Calculated properties

crystal  space group  method  result
Rh$_{3}$SrB$_{2}$  P6/mmm, #191  r²SCAN  field gradient Vzz (B) 0.15 ×10²¹ V/m²; field gradient's asymmetry (B) 0.00; quadrupole coupling size (B) 0.151 MHz; highest NQR line (B) 0.075 MHz
RuTi$_{3}$O$_{8}$  Immm, #71  r²SCAN  field gradient Vzz (Ru) 17.4 ×10²¹ V/m²; field gradient's asymmetry (Ru) 0.31; quadrupole coupling size (Ru) 194 MHz; highest NQR line (Ru) 57.1 MHz
Al$_{5}$AgLa$_{2}$  Cmcm, #63  r²SCAN  field gradient Vzz (Ag) 6.97 ×10²¹ V/m²; field gradient's asymmetry (Ag) 0.21
Ga$_{4}$BaSb$_{2}$O$_{12}$  I4/m, #87  r²SCAN  field gradient Vzz (Ba) 13.7 ×10²¹ V/m²; field gradient's asymmetry (Ba) 0.00; quadrupole coupling size (Ba) 78.1 MHz; highest NQR line (Ba) 39.0 MHz; field gradient Vzz (Ga) 2.51 ×10²¹ V/m²; field gradient's asymmetry (Ga) 0.34
Al$_{4}$AuPdBa$_{2}$  Amm2, #38  r²SCAN  field gradient Vzz (Pd) 5.81 ×10²¹ V/m²; field gradient's asymmetry (Pd) 0.27; quadrupole coupling size (Pd) 92.7 MHz; highest NQR line (Pd) 27.4 MHz
KCe3S6  P21/m  r2SCAN+rVV10  field gradient Vzz (K) -0.17 ×10²¹ V/m²; field gradient's asymmetry (K) 0.17; quadrupole coupling size (K) 0.244 MHz; highest NQR line (K) 0.123 MHz
Rb3TlCe2Se6  C2/m  r2SCAN+rVV10  field gradient Vzz (Tl) 4.89 ×10²¹ V/m²; field gradient's asymmetry (Tl) 0.45
LiLaPH  P4/nmm  r²SCAN  field gradient Vzz (Li) -0.032 ×10²¹ V/m²; field gradient's asymmetry (Li) 0.00; quadrupole coupling size (Li) 0.031 MHz; highest NQR line (Li) 0.015 MHz; field gradient Vzz (La) 11.7 ×10²¹ V/m²; field gradient's asymmetry (La) 0.00